Calculated properties

1. thallium hexachlorostannate (Tl2SnCl6) (Fm-3m, No. 225): HSE06 calculated Eg (direct) 3.69 eV, calculated energy gap including spin-orbit interaction 3.46 eV
2. LN-type zinc metatitanate: GW (G0W0 from PBE) calculated energy gap 4.65 eV; vs measured: ZnTiO3 (R-3): band gap = 3.1 eV
3. VNbRb2Br6 (P-3m1, No. 164): r²SCAN+rVV10 magnetization M 0.00 μB per atom
4. half-Heusler TiPtSn (F-43m): PBE incompressibility 137 GPa